Calculated properties

formula & space group & functional & conventional cell volume [Å³] & number of formula units Z & volume per atom [Å³] \\
\hline
In$_2$PAs & Pmn2$_1$, orthorhombic & rev-vdW-DF2 & 224.3 & 2 & 28.03 \\